Simulation summary

AgAuBi (P4/nmm) by r²SCAN → mean Bader charge (Ag) 0.09 e, mean Bader charge (Au) -0.58 e, mean Bader charge (Bi) 0.49 e
Ba<sub>5</sub>SrS<sub>6</sub> (C2/m) by r2SCAN+rVV10 → mean Bader charge (Ba) 1.46 e, mean Bader charge (Sr) 1.54 e, mean Bader charge (S) -1.47 e
Ni<sub>5</sub>AuAl<sub>4</sub> (P4/mmm) by r²SCAN → mean Bader charge (Ni) -1.44 e, mean Bader charge (Au) -0.39 e, mean Bader charge (Al) 1.90 e
Sr<sub>2</sub>In<sub>3</sub>Ge (Cm) by r²SCAN → mean Bader charge (Sr) 1.32 e, mean Bader charge (In) -0.51 e, mean Bader charge (Ge) -1.11 e
Ti<sub>3</sub>NbSn<sub>2</sub> (P-3m1) by r²SCAN → mean Bader charge (Ti) 0.97 e, mean Bader charge (Nb) -0.16 e, mean Bader charge (Sn) -1.37 e
Pd5SbTe (P4/mmm) by r²SCAN → mean Bader charge (Pd) -0.16 e, mean Bader charge (Sb) 0.56 e, mean Bader charge (Te) 0.24 e
RbSrHgCl5 (C2/c) by r2SCAN+rVV10 → mean Bader charge (Rb) 0.88 e, mean Bader charge (Sr) 1.63 e, mean Bader charge (Hg) 0.90 e, mean Bader charge (Cl) -0.68 e
Cs6TlAs3 (P21/m) by r2SCAN+rVV10 → mean Bader charge (Cs) 0.67 e, mean Bader charge (Tl) 0.09 e, mean Bader charge (As) -1.37 e
Gd<sub>2</sub>RuB<sub>6</sub> (Pbam) by r²SCAN → mean Bader charge (Gd) 1.60 e, mean Bader charge (Ru) 0.01 e, mean Bader charge (B) -0.54 e
Y<sub>2</sub>NiSb<sub>2</sub> (P6<sub>3</sub>/mmc) by r²SCAN → mean Bader charge (Y) 1.73 e, mean Bader charge (Ni) -0.61 e, mean Bader charge (Sb) -1.42 e
Sr<sub>3</sub>Ru<sub>2</sub>O<sub>9</sub> (P-1) by r²SCAN → mean Bader charge (Sr) 1.67 e, mean Bader charge (Ru) 2.17 e, mean Bader charge (O) -1.04 e
Dy<sub>5</sub>Ru<sub>19</sub>P<sub>12</sub> (P-62m) by r²SCAN → mean Bader charge (Dy) 1.67 e, mean Bader charge (Ru) -0.18 e, mean Bader charge (P) -0.41 e
Zn<sub>5</sub>Ga<sub>7</sub> (C2/m) by r²SCAN → mean Bader charge (Zn) 0.02 e, mean Bader charge (Ga) -0.01 e
MgPt<sub>5</sub> (Cmmm) by r²SCAN → mean Bader charge (Mg) 1.66 e, mean Bader charge (Pt) -0.33 e
CsNaPbS<sub>2</sub> (C2/m) by r2SCAN+rVV10 → mean Bader charge (Cs) 0.79 e, mean Bader charge (Na) 0.82 e, mean Bader charge (Pb) 0.89 e, mean Bader charge (S) -1.26 e
La<sub>2</sub>RuPd (Amm2) by r²SCAN → mean Bader charge (La) 1.19 e, mean Bader charge (Ru) -1.17 e, mean Bader charge (Pd) -1.22 e